With r2SCAN+rVV10, we obtain for ZrSe4 (P4/nbm) an energy of formation of -0.92 eV per atom.
Calculations on B2 V1 Zr1 (Amm2) with DFT-r2SCAN yield a reflectance (450 nm) of 47 %, a reflectance (550 nm) of 49 %, a reflectance (633 nm) of 52 % and a reflectance (650 nm) of 53 %.
Calculations on Fe6InSb (P4/mmm) (+3.6% biaxial strain in the (001) plane) with DFT-r2SCAN yield a calculated band gap of 0.00 eV.
With DFT-r2SCAN, we obtain for Al1 I6 K2 O18 (R-3) a calculated band gap of 0.00 eV.
Calculations on C11H11N3O2S (P-1) with r2SCAN+rVV10 yield an electron mass (at 2° from a) of 1.8 m_e, an electron mass (at 3° from c) of 15 m_e and an electron mass (at 3° from the normal to the ac plane) of 41 m_e.
Calculations on Cu1 Er2 Ge4 O12 (P-1) with r2SCAN+U (remark: 4f levels left out) yield an energy above hull of 23 meV/atom, a density of 5.92 g/cm³ and a net moment without 4f moments of 1 μB per formula unit.
With DFT-r2SCAN, we obtain for C1 Mg1 Sb1 Sc2 (P4/mmm) a mean Bader charge (Sc) of 1.56 e, a mean Bader charge (Mg) of 1.61 e, a mean Bader charge (C) of -2.58 e and a mean Bader charge (Sb) of -2.15 e.
Calculations on In1 Na5 S4 (P21/m) with DFT-r2SCAN yield a rms displacement at 298 K (Na, a) of 0.172 Å, a rms displacement at 298 K (Na, b) of 0.163 Å, a rms displacement at 298 K (Na, c) of 0.161 Å, a rms displacement at 298 K (In, a) of 0.119 Å, a rms displacement at 298 K (In, b) of 0.121 Å and a rms displacement at 298 K (In, c) of 0.123 Å.
Calculations on Ba1 Ge1 Li2 Te4 (I-42m) with r2SCAN+rVV10 yield a band centre from the valence band top (filled shells, Te 5s) of -10.51 eV, an electrons per atom (filled shells, Te 5p) of 4.8 and a band centre from the valence band top (filled shells, Te 5p) of -1.90 eV.
With DFT-HSE06, we obtain for a random solid solution of ZnSnAsP (I-42d) a calculated band gap with spin-orbit coupling of 1.16 eV and a calculated gap bowing of 0.11 eV.
Calculations on Cl4 Cu2 Hg1 (P-42m) with r2SCAN shifted to the HSE06 gap yield a refractive index at long wavelengths of 2.21, an electronic permittivity of 4.86, a refractive index at 589 nm of 2.42, a birefringence at long wavelengths of 0.164, a birefringence at 589 nm of 0.480 and an onset of direct absorption at 1 per μm of 1.48 eV.
With HSE06, changed by as much as spin-orbit coupling changes the semilocal one, we obtain for lithium iodide (Fm-3m) (on the r2SCAN+rVV10 structure) a calculated band gap of 4.97 eV. Experimentally, it has a band gap of 5.9 eV.